compound; symmetry; system; functional; remark; result
Ni₂VP₂; P-3m1, trigonal; -; r²SCAN; -; "nearest-neighbour Ni–P distance 2.17 Å; nearest-neighbour V–P distance 2.52 Å"
ZnMg₂O₃; P-3m1, trigonal; -; r²SCAN; -; bulk modulus B_0 175 GPa
Ga₄Ag₄Ca₃; Immm, orthorhombic; -; r²SCAN; metallic, and in good metals electrons carry most of the heat; "Pugh's ratio B/G 2.30; longitudinal sound velocity v_L 3.87 km/s; transverse wave speed c_T 2.03 km/s; Debye sound velocity v_D 2.27 km/s; T_D 244 K; κ_min 0.57 W/m-K"
SnCa₂SrTe₄; I4/mmm, tetragonal; -; an optimally tuned hybrid (PBE-based); -; "tuned short-range Hartree–Fock exchange fraction 29.5 %; spread of the Wannier function used for tuning 7.03 Å²"
hexagonal FeBaO₃; -; Ba-site Y (Y_Ba) (site 2 of 2), sublattice concentration 1/6; vdW-DF-C09; doubtful: it includes the strain energy of another functional's geometry; energy of substitution -0.68 eV
PmPr₂Cs₃S₆; C2/m, monoclinic; Pm-site Mg (Mg_Pm), in the growth regime where the defect forms most readily; r2SCAN+rVV10 with HSE06 band edges; further charges may be stable; "E_f(q = +3, E_F = E_VBM) -0.18 eV; E_f(q = +2, E_F = E_VBM) 0.57 eV; E_f(q = +1, E_F = E_VBM) 0.93 eV; E_f(q = -1, E_F = E_VBM) 2.53 eV"
AlGa₄Mg₂; I4/mmm, tetragonal; -; r²SCAN; -; average imaginary part of the interband relative permittivity (800–2500 nm) 46
double perovskite TiMgGd₂O₆; -; -; r²SCAN; -; site-averaged Gd spin moment (incl. induced contributions) 7 μB
Hf3Zr2TaN6; P3m1; -; HSE; -; DOS near E_F (about ±0.4 eV) 0.226 states/eV per atom
PtBaSi; P2₁3, cubic; -; r²SCAN; -; N(E_F) with SOC 0.21 per eV per atom
SnAg₂Ca₅; I4/mcm, tetragonal; -; r²SCAN; -; "lightness in the CIE L*a*b* color space 81; CIELAB a* -1; CIELAB b* 8; C* 8"
Ni4Pt7Al; P-1; -; r²SCAN; -; V/N 13.8 A^3/atom
Zn₇Ti; R-3m, rhombohedral; -; r²SCAN; -; "abs. cross section per particle volume (small sphere in water, 400–700 nm) 7.6 μm²/μm³; abs. cross section per particle volume (small sphere in water, 700–1350 nm) 3.6 μm²/μm³"
V₃SnO₈; P1, triclinic; at 300 kelvin; r2SCAN+U; -; "phonon frequency below which 50% of the heat is carried 80 cm-1; phonon frequency below which 90% of the heat is carried 220 cm-1"
CaSrNI; P-3m1, trigonal; -1.5% equibiaxial strain in (0001), other strain components zero; GGA-PBEsol; -; "strain energy per atom 4.692 meV atom⁻¹; mean in-plane stress σ_∥ (positive = tensile) -2.160 GPa"
FeGe₂SeTe₂; Immm, orthorhombic; -; GGA-PBEsol; not the ground state; V/N 22.4 A^3/atom